Calculated properties

With DFT-PBEsol, we obtain for Mg$_{4}$SSe$_{2}$Te (Cm, monoclinic) a volume of the unit cell (16 atoms) of 428.1 Å³.

Calculations on Hg2ZnTe3 (Imm2) with DFT-PBE yield a volume of the unit cell of 410.6 Å³ and a number of formula units Z of 2.

With DFT-r2SCAN, we obtain for HgMg$_{4}$STe$_{4}$ (R3m, rhombohedral) a volume of the unit cell (hexagonal axes) of 952.8 Å³, a number of formula units Z of 3 and a volume per atom of 31.76 Å³.

Calculations on SnH$_{3}$Cl (Cmc2$_{1}$, orthorhombic) with rVV10 yield a volume of the unit cell (Z = 4) of 338.6 Å³ and a volume per atom of 16.93 Å³.